First-principles data

| formula | space group | method | incompressibility [GPa] |
|---|---|---|---|
| TlYSe2 | R-3m | r²SCAN+rVV10 | 46 |
| yttrium oxytungstate | P2/c | r²SCAN | 165 |
| MnIn2Zr2S6 | C2/m | r²SCAN | 38 |
| C38H24Co2N6O10 | P-1 | r²SCAN+rVV10 | 29 |